| crystal | space group | case | method | formation energy before geometry optimization [eV] | Δμ_tot [Bohr magnetons] |
|---|---|---|---|---|---|
| Pb2UO2(PO4)2 | P-1 | neutral P vacancy, site 2i at 0.13 0.97 0.18, P-rich | DFT (r2SCAN) | 16.36 | 1 |